Simulation summary

YAu4In [Cmmm] / PET-OMat-S (machine-learned potential) / lowest optical phonon at the zone centre (negative if imaginary): -43.46 cm⁻¹
Mn2Fe2Co [Cm] / DFT (PBEsol) / density of states within about 0.4 eV of the Fermi level: 1.517 states/eV per atom
Na3U2TaN6 [C2/m] / r²SCAN shifted to the HSE06 gap / refractive index at long wavelengths: 2.51 / electronic permittivity: 6.28 / refractive index at 589 nm: 2.66 / birefringence at long wavelengths: 0.542 / birefringence at 589 nm: 0.645 / onset of direct absorption at 1 per μm: 2.67 eV
Hg2InF8 [C2/m] / r²SCAN+rVV10 / electron mass (at 2° from [10−1]): 0.97 m_e / electron mass (at 22° from the normal to the ab plane): 7.3 m_e / electron mass (along b): 39 m_e